Calculated properties

When orthorhombic BaSrIn2Se5 [Pna21, orthorhombic] is calculated with r2SCAN, the magnetization M is 0.00 μB per atom.
We ran r2SCAN + spin-orbit coupling on electrons in Mg4SnGe [R-3m] (remark: The undoped crystal's own electrons and holes change the coefficient by 10 μV/K or more up to 10¹⁹ per cm³ at 300 K, up to 10¹⁹ at 600 K and up to 10²⁰ at 900 K, and the second set's often at heavier doping and lower temperature too. Those values hang on the gap, and on giving electrons and holes the same relaxation time. r2SCAN usually makes a gap too narrow. HSE06 gives these bands a gap of 0.13 eV) and found that its Seebeck coefficient S at T = 300 K and doping concentration 1e+18 cm⁻³ is -113 μV K⁻¹, its Seebeck coefficient S at T = 300 K and doping concentration 1e+19 cm⁻³ is -222 μV K⁻¹, its Seebeck coefficient S at T = 300 K and doping concentration 1e+20 cm⁻³ is -101 μV K⁻¹ and its Seebeck coefficient S at T = 300 K and doping concentration 1e+21 cm⁻³ is -44 μV K⁻¹.
We ran r2SCAN on rhombohedral SrPt6Al12 [R-3m, rhombohedral] and found that its density of states at the Fermi energy is 0.12 per eV per atom.
We ran r2SCAN on the (001) surface of MnP-type MoAs (terminated by As over Mo) and found that its work function φ is 4.69 eV.
When tetragonal ZrAuSn2 [P4/nmm, tetragonal] is calculated with r2SCAN (remark: metallic, and in good metals electrons carry most of the heat), the bulk-to-shear modulus ratio is 2.36, the longitudinal wave speed cL is 3.98 km/s, the sound velocity vT (shear mode) is 2.07 km/s, the average sound velocity is 2.32 km/s, the TD is 248 K and the minimum phonon thermal conductivity is 0.58 W/m·K.
We ran r2SCAN on trigonal Ca3Pd2Zn2P4 [P-3m1, trigonal] and found that its optical absorption per unit volume of a small spherical particle in water between 400 and 700 nm is 12 μm²/μm³ and its optical absorption per unit volume of a small spherical particle in water between 700 and 1350 nm is 11 μm²/μm³.
When monoclinic VFe2Pd8 [C2/m, monoclinic] is calculated with r2SCAN, the volume magnetization μ0M is 0.43 T and the degree of spin polarisation at the Fermi energy is -59 %.
We ran r2SCAN on orthorhombic CsRb2In6 [Imma, orthorhombic] and found that its V/N is 34.9 A^3/atom.
We ran r2SCAN+U+rVV10 on monoclinic InVBr4 [C2/m, monoclinic] and found that its V/N is 28.6 A^3/atom.
We ran r2SCAN on triclinic La4Hf3O12 [P-1, triclinic] and found that its elastic modulus c24 is 1.4 GPa, its elastic modulus c25 is 0.3 GPa, its elastic modulus c26 is -9.2 GPa, its elastic modulus c34 is 6.6 GPa, its elastic modulus c35 is 17.4 GPa and its elastic modulus c36 is -8.3 GPa.
We ran r2SCAN+rVV10 on hexagonal Cs6K3GaSb4 [P63/mmc, hexagonal] and found that its minimum Ga–Sb interatomic distance is 2.65 Å, its minimum K–Sb interatomic distance is 3.57 Å and its minimum Cs–K interatomic distance is 3.74 Å.
When Sb2Ir2O7 [Fd-3m] is calculated with MACE-MPA-0 (machine-learned potential), the V/N is 12.6 A^3/atom.
We ran r2SCAN+rVV10 on 1T'-MoTe2(001) deposited on YPO4(100) and found that its shortest interatomic distance across the interface is 3.32 Å and its interface dipole is -0.453 eV.
We ran r2SCAN + spin-orbit coupling on mobile holes (h⁺) in trigonal WMoSeS3 [P3m1, trigonal] (remark: The undoped crystal's own electrons and holes change the coefficient by 10 μV/K or more up to 10¹⁹ per cm³ at 900 K, and the second set's often at heavier doping and lower temperature too. Those values hang on the gap, and on giving electrons and holes the same relaxation time. r2SCAN usually makes a gap too narrow. HSE06 gives these bands a gap of 1.08 eV) and found that its Seebeck coefficient S at T = 300 K and doping concentration 1e+18 cm⁻³ is 458 μV K⁻¹, its Seebeck coefficient S at T = 300 K and doping concentration 1e+19 cm⁻³ is 263 μV K⁻¹, its Seebeck coefficient S at T = 300 K and doping concentration 1e+20 cm⁻³ is 103 μV K⁻¹ and its Seebeck coefficient S at T = 300 K and doping concentration 1e+21 cm⁻³ is 36 μV K⁻¹.
When triclinic FeSc2TiO6 [P1, triclinic] is calculated with r2SCAN+U and HSE06, the static εr is 21.0.
We ran HSE06 on LaYO3 [Imma] and found that its computed lowest direct bandgap is 5.214 eV.